Simulation summary

At the r2SCAN level, In5Cu2Mg4 in P2/m (remark: metallic, and in good metals electrons carry most of the heat) shows a bulk over shear modulus of 2.58, a longitudinal sound speed of 3.75 km/s, a transverse sound speed of 1.90 km/s, a mean sound speed of 2.13 km/s, a Debye temperature of 231 K and a minimum lattice thermal conductivity of 0.56 W/(m K).
At the r2SCAN level, Ti4MoBi2 in I4/mcm (remark: metallic, and in good metals electrons carry most of the heat) shows a bulk over shear modulus of 1.93, a longitudinal sound speed of 4.09 km/s, a transverse sound speed of 2.27 km/s, a mean sound speed of 2.52 km/s, a Debye temperature of 273 K and a minimum lattice thermal conductivity of 0.63 W/(m K).
At the r2SCAN level, Na3AsS3 in P213 shows a bulk over shear modulus of 1.80, a longitudinal sound speed of 4.14 km/s, a transverse sound speed of 2.34 km/s, a mean sound speed of 2.60 km/s, a Debye temperature of 276 K and a minimum lattice thermal conductivity of 0.62 W/(m K).
According to r2SCAN, Zn9AgMn2 in P4/mmm (remark: metallic, and in good metals electrons carry most of the heat) has a bulk over shear modulus of 2.14, a longitudinal sound speed of 4.48 km/s, a transverse sound speed of 2.40 km/s, a mean sound speed of 2.68 km/s, a Debye temperature of 330 K and a minimum lattice thermal conductivity of 0.88 W/(m K).
According to r2SCAN, CuZrSi in Pnma (remark: metallic, and in good metals electrons carry most of the heat) has a bulk over shear modulus of 1.70, a longitudinal sound speed of 6.51 km/s, a transverse sound speed of 3.74 km/s, a mean sound speed of 4.16 km/s, a Debye temperature of 497 K and a minimum lattice thermal conductivity of 1.3 W/(m K).
According to r2SCAN, AuCu2Pt3 in P-3m1 (remark: metallic, and in good metals electrons carry most of the heat) has a bulk over shear modulus of 3.49, a longitudinal sound speed of 4.13 km/s, a transverse sound speed of 1.88 km/s, a mean sound speed of 2.12 km/s, a Debye temperature of 258 K and a minimum lattice thermal conductivity of 0.74 W/(m K).
According to r2SCAN, AuAg6F12 in P-1 has a bulk over shear modulus of 5.07, a longitudinal sound speed of 3.09 km/s, a transverse sound speed of 1.22 km/s, a mean sound speed of 1.38 km/s, a Debye temperature of 166 K and a minimum lattice thermal conductivity of 0.50 W/(m K).
According to r2SCAN+rVV10, ordered MoTe0.5S1.5 in P3m1 has a bulk over shear modulus of 1.43, a longitudinal sound speed of 4.23 km/s, a transverse sound speed of 2.54 km/s, a mean sound speed of 2.81 km/s, a Debye temperature of 310 K and a minimum lattice thermal conductivity of 0.71 W/(m K).